r²SCAN gives La4Ir6O19 [I23] an energy above hull of 19 meV/atom, a cohesive energy of 5.78 eV/atom, a density of 8.98 g/cm³, a formation energy with spin-orbit coupling of -1.923 eV/atom and a cohesive energy with spin-orbit coupling of 5.64 eV/atom.

r2SCAN with HSE06 band edges predicts that O_Sb in half-Heusler HfCoSb (remark: further charges may be stable) has a zero phonon line (electron capture at charge 0) of 0.80 eV, a relaxation energy (electron capture at charge 0) of 0.07 eV, an emission peak if radiative (electron capture at charge 0) of 0.73 eV and an emission width at 300 K (electron capture at charge 0) of 0.14 eV.

r²SCAN predicts that rhombohedral Ge4 Ni2 Pd1 [R3̄m] has a resistivity times mean free path along worst axis of 23.9 ×10⁻¹⁶ Ω m².

HSE predicts that tetragonal Ge1 S3 Sc4 [I4/mmm] has a calculated band gap of 0.0 eV.

r²SCAN predicts that Fe3Si [I4/mmm] has a colour CIELAB (L*) of 84, a colour CIELAB (a*) of -1, a colour CIELAB (b*) of 7 and a colour CIELAB (C*) of 8.

r2SCAN+rVV10 and r2SCAN predicts that triclinic Na₂Mg(SO₃)₂·2H₂O [P1̄] has an electron Frohlich coupling of 3.56, an electron polaron binding of 256 meV, an electron polaron mass of 2.7 m_e, a hole Frohlich coupling of 14.5 and a mean longitudinal polar phonon of 69 meV.

In the lab, GaN (P63mc) shows an electronic permittivity of 5.4 (wurtzite). r²SCAN gives wurtzite GaN [P63mc] an electronic permittivity of 5.42.

WC gives cubic Au4 La1 Sn1 [F4̄3m] a density of states within about 0.2 eV of the Fermi level of 0.377 states/eV per atom.

r2SCAN+U predicts that orthorhombic Ba2 O6 Ta1 Ti1 [Immm] has a hole mass (along c) of 2.2 m_e, a hole mass (along b) of 3.9 m_e and a hole mass (along a) of 5.2 m_e.

r2SCAN+rVV10 shifted to the HSE06 gap gives triclinic C₈H₁₄N₂O₂ [P1̄] a refractive index at 589 nm (at 29° from a) of 1.55, a refractive index at 589 nm (at 46° from b) of 1.69 and a refractive index at 589 nm (at 48° from c) of 1.91.

r²SCAN gives tetragonal Ge1 Sb2 Ti5(101) [I4/mcm] (6.9 Å thick layer) a mean distance to the nearest neighbour of 2.666 Å, a distance between the film's outermost nuclei of 5.646 Å and a shortest distance between two atoms of 2.583 Å.

GGA-PBEsol predicts that rhombohedral As1 Cu1 S1 Si1 [R3m] has a shear modulus (Hill average) of 42.27 GPa, a Young's modulus (Hill average) of 109.1 GPa, an elastic constant C11 of 153.6 GPa, an elastic constant C12 of 64.35 GPa, an elastic constant C13 of 44.78 GPa and an elastic constant C33 of 167.6 GPa.

TM predicts that tetragonal As1 Nb1 Zr1 [I4/mmm] (lattice parameters set to ZrNbSb values) has a calculated band gap of 0.0 eV.

In experiments on F6 Mo1 (orthorhombic, Pnma) at ambient pressure, the density is 3.27 g/cm³ (237 K). HSE06+D3 gives trigonal F6 Mo1 [P3̄1m] (under an applied pressure of 1 GPa) a lattice constant a of 4.930 Å, a lattice constant c of 4.643 Å, a density of 3.567 g/cm³, a mean distance to the nearest neighbour of 1.821 Å, a shortest distance from Mo to its first shell of neighbours of 1.821 Å and a longest distance from Mo to its first shell of neighbours of 1.821 Å.

DD-PBE0 gives Seᵢ× in tetragonal Mg1 Se5 Zn4 [I4̄] (30-atom host supercell) a calculated widest gap near the Fermi level of 2.533 eV and a calculated gap between filled and empty levels of 2.533 eV.

r²SCAN gives γ-CsPbI₃ [Pnma] (uniaxial strain ∥ [100]: -2.4%) a lowest optical phonon at the zone centre (negative if imaginary) of 16.84 cm⁻¹.